Q: What does r²SCAN+U+rVV10 give for Mn2I3Cl (space group C2/m)?
A: The total spin moment is 0.00 μB per formula unit.